Task: estimate the PBEsol result for CoIr2Si6 (P-3m1).
Answer: volume of the conventional unit cell (9 atoms) 129.2 Å³ and volume per atom 14.35 Å³